{"formula": "Bi2Cs3I6Cl3", "sg": "P-3m1", "xc": "PBE0", "conventional cell volume (14 atoms) [Å³]": 620.2}
{"formula": "Bi2AsS2", "sg": "C2/m", "xc": "GGA-PBEsol", "unit cell volume [Å³]": 496.5, "number of formula units Z": 4}